Simulation summary

crystal	symmetry	method	computed onset above band gap [eV]	onset of direct absorption at 10 per μm [eV]	direct absorption at 589 nm [per μm]	efficiency of an ideal solar cell 0.5 μm thick by direct absorption [%]
LiCuThSe3	Cmcm, #63	r2SCAN shifted to the HSE06 gap	0.37	3.18	0.00	11.2